DFT results

Q: What does r²SCAN give for Ti$_4$V$_3$Mn$_5$ (Amm2)?
A: The resistivity times mean free path along worst axis is 28.9 ×10⁻¹⁶ Ω m² and the spin polarisation of current is -27 %.